Formula  Space group  Theory  Remark  Result
Ba3Sr2Ge3  I-42m  r2SCAN meta-GGA  -  total magnetic moment 0.00 μB per formula unit
Be2TeSe  I-42d  HSE06+D3  -  net moment per formula unit 0.00 μB
BeMnO2  I-42d  PBEsol+U  not the ground state  net magnetisation 5.0 μB per formula unit
AgCd2GaSe2S2  Cm  r2SCAN+rVV10  -  net moment 0.00 μB/formula unit
BiP6F3  P-1  r2SCAN+rVV10  -  total magnetic moment 0.00 μB/formula unit
MnFePt6  Fm-3m  DFT (PBE)  another spin order may be lower  total spin moment per formula unit 8.79 μB
TiWCN  P3m1  HSE06 hybrid DFT  another spin order may be lower  magnetic moment per formula unit 1.00 μB
K4B5N5F4  Pc  r2SCAN meta-GGA  -  net magnetisation per formula unit 0.00 μB
PrCo2Si2  I4/mmm  DFT (PBEsol)  other calculations of this phase find no net moment  magnetic moment per formula unit 1.90 μB
Zn5In4As4Te5  Cmc21  r2SCAN+rVV10  -  magnetic moment 0.00 μB per formula unit
Ba3LaRuZnO8  Amm2  HLE16  another spin order may be lower  net magnetisation per formula unit 3.00 μB
K3GdF6  P21/c  HSEsol  -  magnetic moment 7.0 μB/formula unit